First-principles data

formula  space group  system  theory  median mean free path of heat carriers [nm]  median group velocity of heat-carrying phonons [km/s]  median lifetime of heat-carrying phonons [ps]
Sr5P4  Cmce  at 300 K  r²SCAN+rVV10  35  2.6  13